Calculated properties

[MACE-MPA-0+D3(BJ) (machine-learned potential)] ZnAl₂SnN₄ (zinc aluminum tin nitride) (space group I4̄): cell volume = 191.1 Å³, number of atoms in the cell = 16
[GGA-PBEsol] In₃GaAs₂Sb₂ (space group C2/m): volume of the unit cell = 381.9 Å³, number of formula units Z = 2, volume per atom = 23.87 Å³
[HSEsol] TlPbBr₃ (thallium lead bromide) (space group Cmcm): volume of the unit cell = 676.8 Å³, number of formula units Z = 4
[r2SCAN+rVV10] K₃Ge(OH)S₃·H₂O (space group P1̄): unit-cell volume = 449.0 Å³, number of atoms in the cell = 24, volume per atom = 18.71 Å³
[GGA-PBEsol] Sn₃Ge₃Si₅C (space group Cm): conventional cell volume = 528.5 Å³, number of formula units Z = 2, volume per atom = 22.02 Å³
[r2SCAN+U+rVV10] MnRhO2(SeO3) (space group Pc): unit cell volume (Z = 8) = 716.2 Å³
[r2SCAN+rVV10] Ca₆TeI₁₀ (space group P1̄): conventional cell volume = 677.5 Å³, number of atoms in the cell = 17
[r²SCAN] PdCm₄O₇ (space group P1̄): volume of the unit cell (24 atoms) = 352.3 Å³
[r2SCAN+rVV10] Sc2O2Se (space group P-3m1): unit cell volume = 71.00 Å³, number of formula units Z = 1
[SevenNet-0 (machine-learned potential)] CsLaTe₂ (cesium lanthanum telluride) (space group R3m): cell volume (hexagonal axes) = 535.1 Å³, number of formula units Z = 3
[r2SCAN+rVV10] ScTi2B6 (space group P6/mmm): cell volume V (18 atoms) = 161.1 Å³, volume per atom = 8.952 Å³
[r²SCAN] Ti10PdSb5 (space group I422): volume of the conventional unit cell (Z = 2) = 579.8 Å³